## Zn2CdMgO4 in I-4m2
HSE06 results
unit-cell volume: 169.8 Å³
number of formula units Z: 2
volume per atom: 10.61 Å³

## CdI2-type FeCl2
rev-vdW-DF2 results
cell volume V (Z = 1): 60.76 Å³
volume per atom: 20.25 Å³

## Sn3Ag7 in P21/m
r²SCAN+rVV10 results
conventional cell volume: 380.2 Å³
number of formula units Z: 2

## GaFeLa2O6 in R32
HSE06 results
conventional cell volume (hexagonal axes): 714.6 Å³
number of formula units Z: 6

## W2BiSmO9 in Pnma
BEEF-vdW results
volume of the conventional unit cell: 770.6 Å³
number of atoms in the cell: 52

## CsAuGa in Cmce
r2SCAN results
unit cell volume: 902.4 Å³
number of formula units Z: 8

## rocksalt ScSe
LDA+SOC results
volume of the conventional unit cell: 152.3 Å³
number of atoms in the cell: 8

## WCeO4 in C2/c
PBEsol results
unit cell volume (24 atoms): 304.7 Å³
volume per atom: 12.70 Å³

## C15 Pt2Gd
r²SCAN+D3 results
cell volume: 445.2 Å³
number of atoms in the cell: 24

## In2AgNi2Pd in Cmmm
PET-OMat-S (machine-learned potential) results
cell volume: 221.0 Å³
number of atoms in the cell: 12

## FeCoF8 in P-1
r²SCAN+U results
unit cell volume: 123.9 Å³
number of atoms in the cell: 10

## Li3PdGa2Al3 in P-62m
HSE06 results
cell volume V (9 atoms): 139.2 Å³